Formula  Space group  Case  Method  Remark  Result
La₂Mg₅  Ibam  -  DFT-r2SCAN  -  colour CIELAB (L*) 83; colour CIELAB (a*) 1; colour CIELAB (b*) 2; colour CIELAB (C*) 2
Sr2WN3  P-1  -  DFT-r2SCAN  -  volume 17.3 Å³ per atom
CaSnO₃  Imma  conduction electrons  r²SCAN+SOC  -  highest power factor over relaxation time (300 K) 2.6 ×10¹⁰ W/(m K² s); highest power factor over relaxation time (600 K) 7.2 ×10¹⁰ W/(m K² s); highest power factor over relaxation time (900 K) 13 ×10¹⁰ W/(m K² s)
Na₃H₅Se₄O₁₆  P1̄  valence-band holes  HSE06+SOC  The holes are so heavy that they may hop rather than move in bands, which the calculation assumes  highest power factor over relaxation time (300 K) 4.9 ×10¹⁰ W/(m K² s); highest power factor over relaxation time (600 K) 4.9 ×10¹⁰ W/(m K² s)
cubic Sc2O3  Ia-3  Si on Sc's site next to interstitial H  DFT-HSE06  -  transition level above valence band (+2/0) 3.72 eV; transition level below conduction band (+2/0) 1.97 eV; transition level above valence band (0/-2) 5.45 eV; transition level below conduction band (0/-2) 0.24 eV
ScHf2Zr  Imm2  -  DFT-r2SCAN  -  plasma frequency 3.07 eV; rms Fermi velocity 3.67 ×10⁵ m/s; resistivity times mean free path 20.0 ×10⁻¹⁶ Ω m²; lowest plasma frequency 2.46 eV; highest plasma frequency 3.65 eV; resistivity times mean free path along best axis 14.3 ×10⁻¹⁶ Ω m²
RbCdBr₂F  P2₁/m  -  r²SCAN+rVV10  -  mean Bader charge (Rb) 0.88 e; mean Bader charge (Cd) 1.17 e; mean Bader charge (Br) -0.62 e; mean Bader charge (F) -0.82 e
orthorhombic PtGeSe(010)/hexagonal SrCuAs(101̄0) heterojunction  -  -  r²SCAN+rVV10 with HSE06 band edges  -  valence offset (film less substrate) -0.91 eV; conduction offset (film less substrate) -0.54 eV
HfZr2Ni4Bi2Sb2  I-42m  -  DFT-HSE06  -  theoretical least direct gap 1.24 eV; theoretical band gap with spin-orbit coupling 0.68 eV; theoretical least direct gap with spin-orbit coupling 1.07 eV
SrCr(PO₄)₂  P1̄  -  r²SCAN+U  -  volume 12.6 Å³ per atom
interface between Mo(110) and BeO(112̄0) (wurtzite structure)  -  -  r²SCAN+rVV10  this method failed a lab check: a work of adhesion's change between two substrates  work of separation 1.17 J/m²; work of adhesion (at most twice the metal's surface energy) 1.17 J/m²; contact angle 131 degrees
Lu₂WO₆  P2₁2₁2₁  Zr_Lu defect, site 4a at 0.01 0.1 0.47  r²SCAN with HSE06 band edges  further charges may be stable  transition level above valence band (+1/0) 3.88 eV; transition level below conduction band (+1/0) 1.09 eV